Q: What does HSE06+D3 give for Al₃InS₆ [R3m, rhombohedral]?
A: The calculated band gap Eg is 2.51 eV.

Task: estimate the hybrid DFT (HSE06) result for PaYK₂Se₄ [P2/m, monoclinic].
Answer: calculated band gap Eg 0.00 eV